## Ba2IrNiO6 in Fm-3m, #225, +3% (001) biaxial strain, out-of-plane dimension fixed
r2SCAN results
remark: doubtful: two programs disagree under PBEsol
energy relative to the unstrained cell: 21.13 meV/atom
mean in-plane stress, positive in tension: 7.965 GPa